According to r2SCAN, AlNiTa [Imma] has a resistivity–mean free path product along the worst axis of 18.5 ×10⁻¹⁶ Ω m² and a spin polarization of the current of 3 %.

At the r2SCAN level, Zn5OsSc6 [Cmmm] shows a resistivity–mean free path product along the worst axis of 19.0 ×10⁻¹⁶ Ω m².

According to r2SCAN, Al4Rh2Li3 [P-3m1] has a resistivity–mean free path product along the worst axis of 12.4 ×10⁻¹⁶ Ω m².

At the r2SCAN level, CuRu3Y4 [P4/mmm] shows a resistivity–mean free path product along the worst axis of 16.6 ×10⁻¹⁶ Ω m².